First-principles data

When RbCuO2 (space group P21/m) is calculated with GGA-PBEsol (remark: doubtful: it relaxed to a cell whose proportions differ from the given one's by over 8%), the volume of the conventional unit cell (8 atoms) is 153.1 Å³ and the volume per atom is 19.13 Å³.
We ran r2SCAN+U on Sr2CuSb2O8 (space group C2/m) and found that its volume of the conventional unit cell is 371.3 Å³ and its number of formula units Z is 2.
We ran HSE06+D3(BJ) on C8H6N2O2Te4 (space group P-1) and found that its volume of the conventional unit cell is 304.8 Å³ and its number of formula units Z is 1.
We ran DFT-LDA on Ge2SiN4 (space group Pm) and found that its volume of the conventional unit cell is 161.2 Å³ and its number of atoms in the cell is 14.
When Rb2MgSnS4 (space group C2) is calculated with r2SCAN+rVV10, the volume of the conventional unit cell (16 atoms) is 485.9 Å³ and the volume per atom is 30.37 Å³.
We ran HSEsol on Zn8Ga4TaSb3N16 (space group P1) and found that its volume of the conventional unit cell is 388.2 Å³ and its number of atoms in the cell is 32.
We ran r2SCAN+rVV10 on C12H10CuN6S2 (space group C2/c) and found that its volume of the conventional unit cell is 1327 Å³ and its number of atoms in the cell is 124.
When LiSbSe2 (space group R-3m) is calculated with SevenNet-0 (machine-learned potential), the volume of the conventional unit cell (hexagonal axes, Z = 3) is 283.0 Å³.
We ran rVV10 on HfVSe4 (space group P21/m) and found that its volume of the conventional unit cell (Z = 2) is 281.3 Å³ and its volume per atom is 23.44 Å³.
When Eu2O2S (space group P-3m1) is calculated with r²SCAN, the volume of the conventional unit cell (Z = 1) is 87.93 Å³ and the volume per atom is 17.59 Å³.
We ran GGA-PBEsol on Be3Ni (space group I4/mmm) and found that its volume of the conventional unit cell (8 atoms) is 67.03 Å³.
When Zn2GaAl3O8 (space group R-3m) is calculated with GGA-PBEsol, the volume of the conventional unit cell (hexagonal axes) is 406.7 Å³ and the number of atoms in the cell is 42.
When AuAg3 (space group P63/mmc) is calculated with EAM (force field), the volume of the conventional unit cell (Z = 2) is 135.5 Å³.
We ran GGA-PBE on T′-Nd2CuO4 and found that its volume of the conventional unit cell (14 atoms) is 187.2 Å³.
We ran GFN1-xTB (tight binding) on α-Si3N4 and found that its volume of the conventional unit cell (28 atoms) is 320.0 Å³.
When YGa2N3 (space group Immm) is calculated with GGA-PBE, the volume of the conventional unit cell (Z = 2) is 140.6 Å³ and the volume per atom is 11.72 Å³.
We ran DFT-LDA on RuWMo2 (space group Fm-3m) and found that its volume of the conventional unit cell (Z = 4) is 235.3 Å³.
When Sb2Se2Te (space group R3m) is calculated with PBE+D3(BJ), the volume of the conventional unit cell (hexagonal axes) is 417.8 Å³ and the number of atoms in the cell is 15.
When ZrNbTc2 (space group Fm-3m) is calculated with r²SCAN, the volume of the conventional unit cell is 267.7 Å³ and the number of atoms in the cell is 16.
We ran r2SCANh on Ga15AlSn7SiO40 (space group Pm) and found that its volume of the conventional unit cell (64 atoms) is 738.6 Å³.
We ran r²SCAN on CrRuO4 (space group P21/c) and found that its volume of the conventional unit cell is 121.8 Å³ and its number of atoms in the cell is 12.
We ran r2SCAN+U on MnTcBr2Cl4 (space group C2) and found that its volume of the conventional unit cell (Z = 2) is 436.2 Å³.
When Ag16Hg8Ge7RuO32 (space group P1) is calculated with r²SCAN, the volume of the conventional unit cell is 958.1 Å³ and the number of formula units Z is 1.
We ran r2SCAN+rVV10 on C16H14N2O3 (space group P-1) and found that its volume of the conventional unit cell is 692.3 Å³ and its number of formula units Z is 2.